DFT-r2SCAN gives Cr₃Sr₂As₂O₂ in I4/mmm a Cr 3d PDOS per atom integrated over occupied states of 4.8, an occupied Cr 3d band center relative to the Fermi level of -2.01 eV, an As 4s PDOS per atom integrated over occupied states of 1.7, an occupied As 4s band center relative to the Fermi level of -11.13 eV, an As 4p PDOS per atom integrated over occupied states of 4.2 and an occupied As 4p band center relative to the Fermi level of -3.11 eV.
DFT-r2SCAN gives NASICON-type NaZr₂As₃O₁₂ (at 300 K) a κL along a in a single 100 nm grain of 1.5 W m⁻¹ K⁻¹ and a b-axis lattice thermal conductivity of a single 100 nm grain of 1.5 W m⁻¹ K⁻¹.
DFT-r2SCAN gives double perovskite NbYbBa₂O₆ (210) a surface energy γ of 1.26 J/m².
DFT-r2SCAN predicts that ZnTa₂Ti₂ (001) in Fmmm (11.0 Å film) has an average distance from each atom to its closest neighbor of 2.752 Å, a slab thickness between the outermost nuclei of 8.418 Å and a minimum interatomic distance of 2.747 Å.